First-principles data

C7H4ONBr in P21 was studied in r²SCAN+rVV10, where its volume of the unit cell (Z = 2) equals 315.6 Å³ and its volume per atom equals 11.27 Å³.
Within revTPSS, Ni6AlSi in P4/mmm is found to have a volume of the conventional unit cell (8 atoms) of 84.61 Å³ and a volume per atom of 10.58 Å³.
Th2SI2 in R-3m was studied in rev-vdW-DF2, where its conventional cell volume (hexagonal axes) equals 474.9 Å³, its number of atoms in the cell equals 15 and its volume per atom equals 31.66 Å³.
Within r²SCAN, NaIrS2 in R-3m is found to have a volume of the unit cell (hexagonal axes) of 212.7 Å³ and a number of formula units Z of 3.
Within GFN1-xTB (tight binding), TiRh7 in Fm-3m is found to have a unit cell volume of 453.5 Å³ and a number of formula units Z of 4.
WO2 in Fm-3m was studied in PBEsol, where its volume of the unit cell equals 116.5 Å³, its number of atoms in the cell equals 12 and its volume per atom equals 9.708 Å³.
La3Co4Al4 in I-43m was studied in r²SCAN, where its unit cell volume equals 425.3 Å³, its number of atoms in the cell equals 22 and its volume per atom equals 19.33 Å³.
Within HSE06, Bi2LaAlO6 in R3 is found to have a volume of the unit cell (hexagonal axes, 30 atoms) of 434.0 Å³.